Calculated properties

Compound, Symmetry, Method, Remark, Result
BaRh₄Sn₆, "P6̄m2, hexagonal", r2SCAN meta-GGA, -, magnetic moment per formula unit 0.00 μB
TaFe₆Ga, "P4/mmm, tetragonal", r2SCAN meta-GGA, another spin order may be lower, total magnetic moment 12.20 μB per formula unit
Hg₄In₅Te, "C2/m, monoclinic", r2SCAN meta-GGA, -, total magnetic moment per formula unit 0.00 μB
Ti4C3N, R-3m, r2SCAN meta-GGA, -, magnetic moment per formula unit 0.00 μB
Th(SO₄)(TeO₃), "P2₁/c, monoclinic", r2SCAN meta-GGA, -, net magnetisation 0.00 μB per formula unit
Cs₂SiAs₂, "Ibam, orthorhombic", r2SCAN meta-GGA, -, total magnetic moment 0.00 μB/formula unit
SO₄, "C2/c, monoclinic", B3LYP, another spin order may be lower, total magnetic moment per formula unit 2.0 μB
K2MnCl5, P4/mmm, r2SCANh, -, magnetic moment per formula unit 0.00 μB
CuCo2IO6, R3, HSE06 hybrid DFT, another spin order may be lower, magnetic moment per formula unit 4.0 μB
Ir₂Cu₂Ni, "R3̄m, rhombohedral", HSE06 hybrid DFT, another spin order may be lower, magnetic moment per formula unit 0.98 μB
Ru₂Ir₉Co, "P4/mmm, tetragonal", DFT-LDA, doubtful, magnetic moment per formula unit 0.07 μB
BaEuSn, Pnma, r2SCAN meta-GGA, -, net moment per formula unit 0.00 μB